| Formula | Symmetry | Case | Functional | Remark | Result |
|---|---|---|---|---|---|
| CoMn2Ti3(PO4)6 | No. 1 | - | HSE06 | - | theoretical energy gap 2.53 eV |
| ScGa2AlN4 | Amm2 | +1.5% uniaxial strain along [100] | r²SCAN | - | energy relative to the unstrained structure 1.930 meV/atom; stress along the uniaxial loading direction (positive for tension) 3.610 GPa |
| CaSnGe | No. 156 | - | r²SCAN | - | heat of formation -0.51 eV atom⁻¹ |
| CuMgAs2O7 | No. 14 | - | r²SCAN | - | As–O nearest-neighbor distance 1.65 angstrom; Cu–O nearest-neighbor distance 1.93 angstrom; Mg–O nearest-neighbor distance 2.02 angstrom |
| ordered Mg0.5Zn0.5Al3 | No. 38 | - | r²SCAN | - | imaginary part of the interband dielectric function at 0.5 eV 155; imaginary part of the interband dielectric function at 0.75 eV 82; imaginary part of the interband dielectric function at 1 eV 52; imaginary part of the interband dielectric function at 1.25 eV 28; imaginary part of the interband dielectric function at 1.5 eV 24; imaginary part of the interband dielectric function at 2 eV 31 |
| La2Ni2Te | No. 166 | - | r²SCAN | - | electrical resistivity of a square nanowire 8 nm wide at 300 K (r2SCAN) 104.8 μΩ·cm |
| AgZn2InS4 | No. 121 | electrons in the conduction band | r2SCAN with spin–orbit coupling | - | thermopower S with 1e+18 carriers/cm³ at 300 K -272 μV K⁻¹; thermopower S with 1e+19 carriers/cm³ at 300 K -106 μV K⁻¹; thermopower S with 1e+20 carriers/cm³ at 300 K -29 μV K⁻¹ |
| NaTeBr4 | No. 66 | - | r2SCAN+rVV10 | - | imaginary part of the interband dielectric function at 3 eV 1.7; imaginary part of the interband dielectric function at 5 eV 2.5 |
| BaMnF5 | No. 19 | - | r2SCAN+U | - | shear modulus G 21.7 GPa; Young's modulus (Y) 56.5 GPa; Poisson ratio 0.30; density 4.79 g cm⁻³; bulk modulus of elasticity 44.3 GPa; elastic anisotropy index Aᵁ 1.4 |
| Rh4AgLi | No. 47 | - | HSE06 | - | softest optical mode frequency at q = 0 (negative if unstable) 74.71 cm-1 |
| ScBiO3 | No. 148 | neutral bismuth monovacancy, calculated in a cell of 30 atoms | PBEsol | doubtful | net spin magnetic moment per cell 0.062 Bohr magnetons; largest local spin magnetic moment μ_spin 0.006 Bohr magnetons |
| C12H12HgN6O8 | No. 2 | - | r2SCAN+rVV10 | - | distance to the convex hull 385 meV/atom; cohesive energy per atom 4.69 eV atom⁻¹; density 2.46 g cm⁻³; ΔH_f (incl. SOC) -0.257 eV atom⁻¹ |
| MgGeF4 | C2 | - | r2SCAN+rVV10 and r2SCAN | - | maximum longitudinal piezoelectric coefficient e_33* 0.15 C m⁻²; abs(d_h) 1.0 pC/N; largest squared thickness coupling factor 1.2 %; largest effective transverse piezoelectric coefficient of a clamped film 0.50 C m⁻² |
| Sc2Pt4GeSi | No. 38 | - | r²SCAN | - | second-order elastic constant C44 92.9 GPa; second-order elastic constant C55 62.7 GPa; second-order elastic constant C66 86.0 GPa |
| Fe2Co2Al | R-3m | - | r²SCAN | - | Fe–Co nearest-neighbor distance 2.42 angstrom; Co–Al nearest-neighbor distance 2.47 angstrom |
| CaTi2SnO6 | Amm2 | holes | HSE06 with spin–orbit coupling | - | maximum S²σ/τ at 300 K 7.7 ×10¹⁰ W/(m K² s); maximum S²σ/τ at 600 K 18 ×10¹⁰ W/(m K² s); maximum S²σ/τ at 900 K 27 ×10¹⁰ W/(m K² s) |
| Ca3P3N7 | No. 13 | 300 K | r²SCAN | - | median mean free path of heat-carrying phonons 2.5 nm; median velocity of the phonons responsible for heat conduction 3.1 km s⁻¹; median lifetime of the phonons responsible for heat conduction 0.91 ps |
| HfMn4Ge6 | No. 42 | - | r²SCAN | - | main component V_zz of the EFG tensor at Hf 20.3 ×10²¹ V/m²; Hf quadrupolar asymmetry parameter η_Q 0.56; size of the Hf NMR quadrupolar coupling C_Q 1654 MHz; Hf NQR frequency ν_NQR (highest line) 343 MHz |
| (NH4)3Ga2(PO4)3 | No. 15 | - | r2SCAN shifted to the HSE06 gap | - | direct absorption edge (α = 1 μm⁻¹) 7.35 eV; theoretical offset of the absorption onset above the band gap 1.10 eV; direct absorption edge (α = 10 μm⁻¹) 8.03 eV; linear absorption coefficient (direct transitions, 589 nm) 0.00 per μm; maximum theoretical PV efficiency for a 0.5-micrometer-thick absorber (direct absorption only) 0.0 % |
| NiGa(BO3)2 | P-1 | at 600 K | r2SCAN+U | - | phonon frequency at 50% of cumulative κ_lat (grain size 100 nm) 132 cm-1; phonon frequency at 90% of cumulative κ_lat (grain size 100 nm) 325 cm-1 |
| SiO2 | Cmce | - | r²SCAN | - | energy separation between the two highest valence bands 0.00 eV |
| Ba2ZrNbO6 | No. 225 | - | PET-OMAD-S (machine-learned potential) | - | volume per atom 14.1 Å³/atom |
| CeIrSn | No. 189 | - | r²SCAN | - | g(E_F) 0.76 per eV per atom |
| amorphous As36Ga28Se36 | - | - | r2SCAN+rVV10 | a learned potential made the glass; this method failed its lab check; its conductivities tend to be low | Allen–Feldman thermal conductivity κ_AF at 300 K 0.217 W/m-K; thermal diffusivity α at 300 K 0.141 mm²/s |